{"compound": "rhombohedral CIN", "space_group": "No. 160", "system": "at a pressure of 3 GPa", "method": "LDA", "lowest ω_opt(Γ) (< 0 if imaginary) [1/cm]": 179.9}
{"compound": "trigonal Na2Sb2Th", "space_group": "No. 164", "method": "PBEsol", "lowest ω_opt(Γ) (< 0 if imaginary) [1/cm]": 93.35}
{"compound": "triclinic B2O3S3SrZr", "space_group": "No. 1", "method": "PBE0-1/3", "lowest ω_opt(Γ) (< 0 if imaginary) [1/cm]": 80.74}
{"compound": "NaCaLaCl6", "space_group": "P3", "method": "HSE06", "lowest ω_opt(Γ) (< 0 if imaginary) [1/cm]": 63.28}
{"compound": "ScRh2Ni", "space_group": "P4/mmm", "method": "PBEsol", "lowest ω_opt(Γ) (< 0 if imaginary) [1/cm]": 156.9, "basal-plane ρ_e-ph at 300 K [uOhm cm]": 16.41, "c-axis electron-phonon resistivity at 300 K [uOhm cm]": 16.83, "electron-phonon coupling constant λ": 0.406, "conduction-electron mean free path at 300 K [nm]": 4.615}
{"compound": "cubic AlOs3", "space_group": "No. 225", "method": "MACE-MPA-0 (machine-learned potential)", "lowest ω_opt(Γ) (< 0 if imaginary) [1/cm]": 74.93}
{"compound": "cubic Ag3Pt", "space_group": "No. 221", "system": "at a pressure of 8 GPa", "method": "SevenNet-l3i5 (machine-learned potential)", "lowest ω_opt(Γ) (< 0 if imaginary) [1/cm]": 123.3}
{"compound": "trigonal Ba2Ni3", "space_group": "No. 164", "method": "PBEsol", "lowest ω_opt(Γ) (< 0 if imaginary) [1/cm]": 27.73}